Q: What does DFT-r2SCAN give for the (110) facet of V6MnGa (space group Pm-3) (top layer 2 V, then MnGa and, on the other side, top layer 2 V, then 2 V and MnGa)?
A: The mean surface energy γ is 2.76 J m⁻² and the mean tensile surface stress averaged over in-plane directions is 0.2 N/m.

Q: What does r2SCAN+rVV10 give for the (0001) facet of gamma-indium monoselenide (top layer Se, then In)?
A: The mean surface energy γ is 0.13 J m⁻², the cleavage energy per unit area is 15.7 meV/Å² and the mean tensile surface stress averaged over in-plane directions is 0.1 N/m.

Task: estimate the DFT-r2SCAN result for the (013) surface of Nb6Sn5 (space group Immm) (ending in Nb over Nb2Sn6 and, on the other side, ending in 2 Sn over Nb).
Answer: mean surface energy γ 1.48 J m⁻² and mean tensile surface stress averaged over in-plane directions 2.0 N/m

Task: estimate the DFT-r2SCAN result for the (0001) facet of alpha-germanium nitride (top layer 3 N, then 3 Ge and, on the other side, top layer 3 N, then Ge3N).
Answer: mean surface energy γ 2.10 J m⁻², depth of empty surface states below the conduction band minimum 0.57 eV and mean tensile surface stress averaged over in-plane directions -0.1 N/m

Task: estimate the DFT-r2SCAN result for the (11-1) facet of Cu2B2SeS3 (space group C2) (top layer S, then Cu and, on the other side, top layer Se, then CuB).
Answer: mean surface energy γ 0.35 J m⁻², depth of empty surface states below the conduction band minimum 0.47 eV and mean tensile surface stress averaged over in-plane directions 1.5 N/m

Q: What does r2SCAN+rVV10 give for the (100) facet of Cs(C2HO4)(C2H2O4)·2H2O (space group P-1) (top layer CsH (out of CsH2), then O and, on the other side, top layer H (out of CsH2), then HO)?
A: The mean surface energy γ is 0.27 J m⁻², the E − E_VBM of occupied surface states is 0.25 eV and the mean tensile surface stress averaged over in-plane directions is 0.2 N/m.

Q: What does DFT-r2SCAN give for the (110) facet of Bi3RhO7 (space group C2221) (top layer 3 O, then Bi2Rh2 and, on the other side, top layer 2 O, then 2 O and 2 Bi)?
A: The mean surface energy γ is 0.66 J m⁻² and the mean tensile surface stress averaged over in-plane directions is 0.8 N/m.

Q: What does DFT-r2SCAN give for the (010) facet of Dy2NiSn6 (space group Cmmm) (top layer 2 Sn, then Ni and, on the other side, top layer Dy, then Sn)?
A: The mean surface energy γ is 0.90 J m⁻² and the mean tensile surface stress averaged over in-plane directions is -0.2 N/m.

Q: What does DFT-r2SCAN give for the (101) surface of B19 TiAu (space group Pmma) (ending in half a plane of Au over Au and, on the other side, ending in half a plane of Au over Ti)?
A: The mean surface energy γ is 1.95 J m⁻² and the mean tensile surface stress averaged over in-plane directions is 1.0 N/m.

Q: What does DFT-r2SCAN give for the (012) facet of Ti3WB4 (space group Pm) (top layer 2 B, then TiW and, on the other side, top layer 2 B, then 2 Ti)?
A: The mean surface energy γ is 3.16 J m⁻² and the mean tensile surface stress averaged over in-plane directions is 3.2 N/m.

Q: What does r2SCAN+rVV10 give for the (012) facet of Ba14Cu2In4N7 (space group P2/m) (top layer BaCuN2, then Ba and, on the other side, top layer Ba, then Ba, Ba and BaN)?
A: The mean surface energy γ is 0.47 J m⁻² and the mean tensile surface stress averaged over in-plane directions is 0.7 N/m.

Task: estimate the DFT-r2SCAN result for the (10-12) facet of SmCuSn (space group P63mc) (top layer half a layer of Cu, then Sn and 2 Sm and, on the other side, top layer half a layer of Cu, then Sn).
Answer: mean surface energy γ 1.19 J m⁻² and mean tensile surface stress averaged over in-plane directions 0.7 N/m

Task: estimate the DFT-r2SCAN result for the (110) surface of Tm2Mn3Si5 (space group P4/mnc) (ending in Si over Mn and, on the other side, ending in Tm over Mn).
Answer: mean surface energy γ 1.77 J m⁻² and mean tensile surface stress averaged over in-plane directions 1.3 N/m

Q: What does DFT-r2SCAN give for the (101) surface of SrNb4O6 (space group P4/mmm) (ending in Sr (out of SrNb) over O (out of NbO2) and NbO2 and, on the other side, ending in NbO (out of NbO2) over Nb (out of SrNb), NbO2 and SrNb)?
A: The mean surface energy γ is 1.51 J m⁻² and the mean tensile surface stress averaged over in-plane directions is 2.2 N/m.

Task: estimate the DFT-r2SCAN result for the (2-1-13) facet of BiMg2MnO6 (space group R3) (top layer Bi, then 2 O and, on the other side, top layer Mg, then O).
Answer: mean surface energy γ 0.87 J m⁻² and mean tensile surface stress averaged over in-plane directions 0.2 N/m

Q: What does DFT-r2SCAN give for the (100) facet of Y4ZrN5 (space group I4/m) (top layer half a layer of YN, then ZrN and, on the other side, top layer half a layer of YN, then Y)?
A: The mean surface energy γ is 1.71 J m⁻² and the mean tensile surface stress averaged over in-plane directions is 1.3 N/m.

Q: What does DFT-r2SCAN give for the (001) facet of SrPtCuGa2 (space group P4/nmm) (top layer Ga, then 2 Cu and, on the other side, top layer Sr, then Pt)?
A: The mean surface energy γ is 1.03 J m⁻² and the mean tensile surface stress averaged over in-plane directions is 1.0 N/m.

Q: What does DFT-r2SCAN give for the (0001) facet of plutonium monosulfide (space group R-3m) (top layer Pu, then S and, on the other side, top layer S, then Pu)?
A: The mean surface energy γ is 1.63 J m⁻² and the mean tensile surface stress averaged over in-plane directions is -0.4 N/m.

Q: What does DFT-r2SCAN give for the (101) facet of Ni12P5 (space group I4/m) (top layer P, then Ni and, on the other side, top layer 2 Ni, then NiP)?
A: The mean surface energy γ is 1.43 J m⁻² and the mean tensile surface stress averaged over in-plane directions is 1.1 N/m.

Q: What does DFT-r2SCAN give for the (100) facet of cubic inverse Heusler Mn2RhGa (top layer MnGa, then MnRh and, on the other side, top layer MnRh, then MnGa)?
A: The mean surface energy γ is 1.76 J m⁻² and the mean tensile surface stress averaged over in-plane directions is 2.8 N/m.

Q: What does r2SCAN+rVV10 give for the (103) facet of Ag2BeSiTe4 (space group I-4) (top layer Te, then Si and, on the other side, top layer Ag, then Te and Ag)?
A: The mean surface energy γ is 0.53 J m⁻² and the mean tensile surface stress averaged over in-plane directions is 0.6 N/m.

Q: What does r2SCAN+rVV10 give for the (01-12) facet of La8GeAs3Se4 (space group R-3m) (top layer La4GeAsSe2, then La4As2Se2 and, on the other side, top layer La4As2Se2, then La4GeAsSe2)?
A: The mean surface energy γ is 0.77 J m⁻² and the mean tensile surface stress averaged over in-plane directions is 1.0 N/m.

Q: What does r2SCAN+rVV10 give for the (10-17) facet of CaLaPS (space group R3m) (top layer half a layer of S, then La and, on the other side, top layer half a layer of S, then Ca)?
A: The mean surface energy γ is 0.94 J m⁻² and the mean tensile surface stress averaged over in-plane directions is 0.4 N/m.

Task: estimate the DFT-r2SCAN result for the (11-20) facet of Ca2PdGe3 (space group P6/mmm) (top layer CaPdGe, then CaGe2 and, on the other side, top layer CaGe2, then CaPdGe).
Answer: mean surface energy γ 1.13 J m⁻² and mean tensile surface stress averaged over in-plane directions 0.7 N/m